Calculated properties

Crystal	Symmetry	Theory	Estimated energy of Eu²⁺'s lowest 4f-5d absorption [eV]
hexagonal Sr₃SbBO₃	P6₃/mmc	r2SCAN+U ΔSCF, scaled to measurement	2.37